[r²SCAN] rhombohedral La₄Tc₃O₁₂ [No. 148]: net magnetic moment = 0.00 μB per formula unit
[BEEF-vdW] cubic Ir₃Ga [No. 225] (remark: another spin order may be lower): magnetic moment = 1.28 μB per formula unit
[HSE06] PuSb [Fm-3m] (remark: other calculations of this phase find no net moment): magnetic moment per formula unit = 5.08 μB
[r²SCAN] monoclinic BaLaInO₄ [No. 4]: net moment = 0.00 μB/formula unit
[PBE+U] monoclinic Na₂Sb₂Ni₂O₇ [No. 12]: total spin moment per formula unit = 0.00 μB
[r²SCAN] orthorhombic NaLiF₂ [No. 62]: total spin moment = 0.00 μB per formula unit
[r²SCAN+rVV10] rhombohedral K₄CdP₂ [No. 166]: total magnetic moment = 0.00 μB per formula unit
[optB88-vdW] monoclinic PtFePdNi [No. 10] (remark: another spin order may be lower): net moment = 4.26 μB per formula unit
[r²SCAN+rVV10] Ag2Se [P212121]: net moment = 0.00 μB per formula unit
[r²SCAN] tetragonal CaCuSnF [No. 129]: magnetic moment = 0.00 μB/formula unit
[PBE] tetragonal Y₃Pt₃BiSb₂ [No. 119]: total spin moment = 0.00 μB/formula unit
[HSE12s] UAuAs2 [P4/nmm] (remark: another spin order may be lower): magnetic moment per formula unit = 2.19 μB